formula	symmetry	theory	result
permingeatite (Cu3SbSe4)	-	BEEF-vdW	volume of the conventional unit cell 385.8 Å³; number of atoms in the cell 16
Al4NP2Sb	Amm2, no. 38	PET-OMat-S (machine-learned potential)	cell volume 314.3 Å³; number of formula units Z 2
Tm8SiP6	Fm-3m, no. 225	r²SCAN	unit cell volume (60 atoms) 1388 Å³; volume per atom 23.13 Å³
Cu8Ta	I4/mmm, no. 139	EAM (force field)	cell volume 218.9 Å³; number of atoms in the cell 18; volume per atom 12.16 Å³
Cu2Al	P-3m1	PET-OMAD-S (machine-learned potential)	volume of the unit cell (Z = 2) 73.53 Å³
FeMnNb	Imma, no. 74	MACE-MPA-0 (machine-learned potential)	volume of the unit cell 156.7 Å³; number of atoms in the cell 12
Ga3Pr3Ge2O10S3	P-62c, no. 190	RPBE	unit cell volume 698.0 Å³; number of atoms in the cell 42
BaTa4S8	P-1	r2SCAN+rVV10	unit cell volume (Z = 2) 537.9 Å³